Simulation summary

r²SCAN+rVV10 gives La₂Y₄Sb₃N₂ [I4/mmm] a unit cell volume (Z = 2) of 560.8 Å³.
DFT-PBEsol gives InGa₂AlAs₄ [I4̄] a unit cell volume of 383.4 Å³ and a number of formula units Z of 2.
DFT-r2SCAN gives Cd₆HgSeTe₆ [Cm] a volume of the unit cell (Z = 2) of 960.9 Å³.
B3LYP gives Au2ZnSiS2Te2 [C2] a unit cell volume (Z = 2) of 458.4 Å³.
r²SCAN+rVV10 gives La4SnSb2Te [I-4m2] a conventional cell volume of 555.5 Å³ and a number of atoms in the cell of 16.
HSEsol gives Fr₂Rb₂Cu₃AgTe₄ [Cm] a volume of the unit cell of 788.0 Å³ and a number of atoms in the cell of 24.
DFT-r2SCAN gives PrAuSn [P6₃mc] a unit cell volume (6 atoms) of 152.8 Å³.
rVV10 gives TaI3Br [C2/m] a unit cell volume of 691.0 Å³ and a number of formula units Z of 4.
DFT-r2SCAN predicts that TaNi₂Al₃ [P4/mmm] has a volume of the conventional unit cell of 79.63 Å³ and a number of formula units Z of 1.
MACE-MPA-0 (machine-learned potential) predicts that thenardite (Na₂SO₄) has a volume of the conventional unit cell (56 atoms) of 745.6 Å³.
MACE-MPA-0 (machine-learned potential) predicts that Nb₆GaSn [Pm3̄] has a unit-cell volume (Z = 1) of 146.2 Å³.
PET-OMat-S (machine-learned potential) gives VMnFeMg [P4₂/mmc] a unit cell volume of 105.4 Å³ and a number of formula units Z of 2.
r²SCAN+rVV10 gives Ca₂SiS₄ [Pnma] a unit cell volume of 681.8 Å³ and a number of formula units Z of 4.
DFT-r2SCAN predicts that Ba2Y2Sn2O [I4/mmm] has a cell volume of 427.4 Å³, a number of atoms in the cell of 14 and a volume per atom of 30.53 Å³.
DFT-r2SCAN gives Na₃BSe₂S [Cc] a conventional cell volume of 631.2 Å³ and a number of atoms in the cell of 28.
r²SCAN+rVV10 gives C₁₀H₁₅Cl₂N₃Zn [P1̄] a unit-cell volume (62 atoms) of 608.2 Å³.
HSE06+D3(BJ) gives ReMo₂S₃Se₂Te [Cm] a volume of the unit cell (Z = 2) of 327.2 Å³ and a volume per atom of 18.18 Å³.
DFT-HSE06 gives cubic LaH₂ a unit-cell volume (Z = 4) of 180.5 Å³.
MACE-MPA-0 (machine-learned potential) predicts that IrNi3Si8 [P4/mmm] has a volume of the unit cell (Z = 1) of 167.9 Å³.
r²SCAN+U gives Bi₂CoCrO₆ [R3] a cell volume (hexagonal axes) of 347.1 Å³ and a number of formula units Z of 3.
r²SCAN+rVV10 predicts that MgAl₂As₂Te₂ [P3̄m1] has a cell volume V (Z = 1) of 183.6 Å³ and a volume per atom of 26.23 Å³.
DFT-r2SCAN gives CsRb₂Au₅Zn₂ [Amm2] a unit cell volume of 554.2 Å³ and a number of formula units Z of 2.
DFT-PBEsol predicts that Ta2Cu3Ga [P2/m] (remark: doubtful: it relaxed to a cell whose proportions differ from the given one's by over 8%) has a conventional cell volume of 84.94 Å³, a number of formula units Z of 1 and a volume per atom of 14.16 Å³.
SevenNet-l3i5 (machine-learned potential) predicts that TiTaO₄ [I4₁md] has a unit-cell volume of 276.6 Å³ and a number of formula units Z of 4.
DFT-r2SCAN predicts that La₂Fe₃CoSi₄ [P4̄m2] has a volume of the conventional unit cell of 168.8 Å³, a number of atoms in the cell of 10 and a volume per atom of 16.88 Å³.
DFT-r2SCAN predicts that Pa₃Pt₂Cd₄ [P6̄2m] has a volume of the conventional unit cell of 204.7 Å³ and a number of atoms in the cell of 9.
PBE+D3 predicts that CsCl-type LiHg [Pm-3m] has a unit cell volume of 35.61 Å³, a number of formula units Z of 1 and a volume per atom of 17.81 Å³.
DFT-r2SCAN predicts that NbAl₈ [I4/mmm] has a unit cell volume (Z = 2) of 289.2 Å³.
DFT-r2SCAN gives Pd4BiAs3 [Imm2] a conventional cell volume (Z = 2) of 295.6 Å³.
r²SCAN+rVV10 predicts that PdGe₂Se₂ [R3̄] has a unit-cell volume (hexagonal axes, 45 atoms) of 968.0 Å³.
DFT-PBE gives B1 TaC a cell volume V (8 atoms) of 89.84 Å³.
PET-OMat-S (machine-learned potential) gives InAl₄Sb₅ [Imm2] a cell volume V of 627.3 Å³ and a number of formula units Z of 2.